compound	symmetry	theory	d ln μ/d ln V of the magnetic moment μ	bulk modulus −V(∂P/∂V) [GPa]
MgCo4Ga3	R-3m	r2SCAN meta-GGA	3.92	133
La5Ag3	P4/mmm	r2SCAN meta-GGA	1.09	39.2
Ca5Al2N4	Cmce	r2SCAN meta-GGA	1.31	74.7
LaTi2O5	Pmmn	r²SCAN+U	0.24	52.9
BaCrRuP2	I-4m2	r2SCAN meta-GGA	0.61	80.5
ordered Ni7Ga0.5Al0.5	P4/mmm	r2SCAN meta-GGA	1.01	207
Nb2WSe2S4	Cm	r²SCAN+rVV10	5.92	38.9
Ba2FeRhO6	Fm-3m	r²SCAN+U	0.03	162
Nb7Fe3B8	P6/mmm	r2SCAN meta-GGA	1.40	256
Mn4GeAs3	Pmm2	r2SCAN meta-GGA	0.84	67.2
Fe3Zn2	P-1	r2SCAN meta-GGA	0.56	138
Mn4SnSb3	P-6m2	r2SCAN meta-GGA	0.65	59.2
Sr2CoGaN	P4/mmm	r2SCAN meta-GGA	0.85	55.9
Hf5VN6	C2/m	r2SCAN meta-GGA	1.10	267
CaCr6S8	R-3	r2SCAN meta-GGA	0.52	53.9
La4Ge2As	I-42d	r2SCAN meta-GGA	7.22	55.4